| Formula | Symmetry | System | Theory | Initial-state term of the binding energy shift ΔEB [eV] |
|---|---|---|---|---|
| LaTa₇O₁₉ | P-6c2 | La 3d photoelectron line, reference: fcc lanthanum, in space group 225 | DFT (r2SCAN) | -3.26 |
| Ba2BiCoO6 | I4/mmm | Co 2p core level, reference: CoTe2, in space group 164 | DFT (r2SCAN) | 2.14 |
| Sr₆Rh₅O₁₅ | R32 | O 1s photoelectron line, reference: IrO2, in space group 136 | DFT (r2SCAN) | -1.48 |